- TiP2O6F2 [P-3m1], (0001)-plane biaxial strain: -1.5%: HSE06+D3 calculated smallest direct gap 4.233 eV, energy relative to the unstrained cell 5.215 meV/atom, mean in-plane stress, positive in tension -4.030 GPa
- AuZn2Bi [P-3m1]: r²SCAN+rVV10 volume 20 Å³/atom